Computed values

r2SCAN gives V4Re [R-3m] a Bader volume averaged over V sites of 11.3 Å³ and a Bader volume averaged over Re sites of 21.9 Å³. r2SCAN gives MgTiNiPt [F-43m] a Bader volume averaged over Mg sites of 5.0 Å³, a Bader volume averaged over Ti sites of 9.8 Å³, a Bader volume averaged over Ni sites of 16.7 Å³ and a Bader volume averaged over Pt sites of 26.7 Å³. r2SCAN predicts that Nb4MoMn5 [P4/mmm] has a Bader volume averaged over Nb sites of 14.8 Å³, a Bader volume averaged over Mo sites of 16.6 Å³ and a Bader volume averaged over Mn sites of 13.9 Å³. r2SCAN predicts that YPd2Zn [P6_3/mmc] has a Bader volume averaged over Y sites of 15.2 Å³, a Bader volume averaged over Pd sites of 21.7 Å³ and a Bader volume averaged over Zn sites of 15.3 Å³. r2SCAN predicts that Sn [I41/amd] has a Bader volume averaged over Sn sites of 28.4 Å³. r2SCAN predicts that YCo6Si6 [P6/mmm] has a Bader volume averaged over Y sites of 12.5 Å³, a Bader volume averaged over Co sites of 11.4 Å³ and a Bader volume averaged over Si sites of 12.7 Å³. r2SCAN predicts that Y6Ag2In [Immm] has a Bader volume averaged over Y sites of 23.3 Å³, a Bader volume averaged over Ag sites of 34.2 Å³ and a Bader volume averaged over In sites of 47.1 Å³. r2SCAN gives MgNb2Ni9 [P4/mmm] a Bader volume averaged over Mg sites of 4.9 Å³, a Bader volume averaged over Nb sites of 12.1 Å³ and a Bader volume averaged over Ni sites of 12.7 Å³. r2SCAN gives Ti6RhC4 [Cmcm] a Bader volume averaged over Ti sites of 9.0 Å³, a Bader volume averaged over Rh sites of 23.7 Å³ and a Bader volume averaged over C sites of 13.1 Å³. r2SCAN gives ordered Hf0.5Zr0.5Fe [P4/mmm] a Bader volume averaged over Hf sites of 14.4 Å³, a Bader volume averaged over Zr sites of 13.9 Å³ and a Bader volume averaged over Fe sites of 17.4 Å³. r2SCAN predicts that Zr3Fe3CuGe2 [P-62m] has a Bader volume averaged over Zr sites of 14.5 Å³, a Bader volume averaged over Fe sites of 14.8 Å³, a Bader volume averaged over Cu sites of 14.9 Å³ and a Bader volume averaged over Ge sites of 21.6 Å³. r2SCAN gives Sr2Pd4ZnGa3 [P-4m2] a Bader volume averaged over Sr sites of 18.5 Å³, a Bader volume averaged over Pd sites of 23.4 Å³, a Bader volume averaged over Zn sites of 16.2 Å³ and a Bader volume averaged over Ga sites of 17.3 Å³. r2SCAN+rVV10 predicts that C6H4MoN6O8Zn2 [I-42m] has a Bader volume averaged over Zn sites of 10.2 Å³, a Bader volume averaged over Mo sites of 11.5 Å³, a Bader volume averaged over C sites of 9.5 Å³, a Bader volume averaged over O sites of 17.1 Å³, a Bader volume averaged over N sites of 11.6 Å³ and a Bader volume averaged over H sites of 6.2 Å³. r2SCAN gives NbRh [P2/m] a Bader volume averaged over Nb sites of 13.6 Å³ and a Bader volume averaged over Rh sites of 17.7 Å³. r2SCAN gives Ca3Au2Ga7 [R-3m] a Bader volume averaged over Ca sites of 14.4 Å³, a Bader volume averaged over Au sites of 23.9 Å³ and a Bader volume averaged over Ga sites of 20.7 Å³. r2SCAN+rVV10 predicts that K2Cu2TiTe4 [C222] has a Bader volume averaged over K sites of 22.1 Å³, a Bader volume averaged over Cu sites of 16.5 Å³, a Bader volume averaged over Ti sites of 11.8 Å³ and a Bader volume averaged over Te sites of 42.3 Å³. r2SCAN predicts that Na2B2S7 [C2/c] has a Bader volume averaged over Na sites of 10.7 Å³, a Bader volume averaged over B sites of 3.4 Å³ and a Bader volume averaged over S sites of 27.3 Å³. r2SCAN+rVV10 gives Hg2Sb3Br [C2/c] a Bader volume averaged over Hg sites of 28.7 Å³, a Bader volume averaged over Sb sites of 31.4 Å³ and a Bader volume averaged over Br sites of 36.3 Å³. r2SCAN+U gives InVF6 [P-31c] a Bader volume averaged over In sites of 11.2 Å³, a Bader volume averaged over V sites of 7.7 Å³ and a Bader volume averaged over F sites of 14.3 Å³. r2SCAN gives IrAs3 [Im-3] a Bader volume averaged over Ir sites of 19.4 Å³ and a Bader volume averaged over As sites of 19.1 Å³. r2SCAN gives BaSnB12 [Fm-3m] a Bader volume averaged over Ba sites of 21.5 Å³, a Bader volume averaged over Sn sites of 20.3 Å³ and a Bader volume averaged over B sites of 9.1 Å³. r2SCAN gives AgAu4Bi [P6/mmm] a Bader volume averaged over Ag sites of 16.9 Å³, a Bader volume averaged over Au sites of 20.2 Å³ and a Bader volume averaged over Bi sites of 21.1 Å³. r2SCAN gives Cu7Zn4Al [P-1] a Bader volume averaged over Cu sites of 13.0 Å³, a Bader volume averaged over Zn sites of 12.4 Å³ and a Bader volume averaged over Al sites of 7.7 Å³. r2SCAN+rVV10 gives rock salt ScSb [Fm-3m] a Bader volume averaged over Sc sites of 12.2 Å³ and a Bader volume averaged over Sb sites of 38.1 Å³. r2SCAN gives CoGe13Si17P [Pm] a Bader volume averaged over Co sites of 17.1 Å³, a Bader volume averaged over Ge sites of 22.5 Å³, a Bader volume averaged over Si sites of 19.5 Å³ and a Bader volume averaged over P sites of 24.2 Å³. r2SCAN gives ZrIr2Pd [P4/mmm] a Bader volume averaged over Zr sites of 11.3 Å³, a Bader volume averaged over Ir sites of 17.9 Å³ and a Bader volume averaged over Pd sites of 15.2 Å³. r2SCAN predicts that Na4SnCl6 [Cmcm] has a Bader volume averaged over Na sites of 9.1 Å³, a Bader volume averaged over Sn sites of 22.5 Å³ and a Bader volume averaged over Cl sites of 33.3 Å³. r2SCAN gives PdInTaO6 [P42nm] a Bader volume averaged over Pd sites of 11.0 Å³, a Bader volume averaged over In sites of 11.3 Å³, a Bader volume averaged over Ta sites of 9.1 Å³ and a Bader volume averaged over O sites of 12.4 Å³. r2SCAN+rVV10 gives KHgI3 [Pna2_1] a Bader volume averaged over K sites of 22.9 Å³, a Bader volume averaged over Hg sites of 28.2 Å³ and a Bader volume averaged over I sites of 50.4 Å³. r2SCAN+rVV10 gives C4H12I3O2S2Tl [C2/c] a Bader volume averaged over Tl sites of 22.6 Å³, a Bader volume averaged over H sites of 6.8 Å³, a Bader volume averaged over C sites of 11.2 Å³, a Bader volume averaged over O sites of 16.5 Å³, a Bader volume averaged over S sites of 17.9 Å³ and a Bader volume averaged over I sites of 54.0 Å³. r2SCAN+rVV10 predicts that Nd3N2SeBr [Pnma] has a Bader volume averaged over Nd sites of 20.5 Å³, a Bader volume averaged over N sites of 17.4 Å³, a Bader volume averaged over Se sites of 38.8 Å³ and a Bader volume averaged over Br sites of 35.3 Å³. r2SCAN+rVV10 predicts that FeZnSb6 [C2/m] has a Bader volume averaged over Fe sites of 13.6 Å³, a Bader volume averaged over Zn sites of 15.8 Å³ and a Bader volume averaged over Sb sites of 28.9 Å³.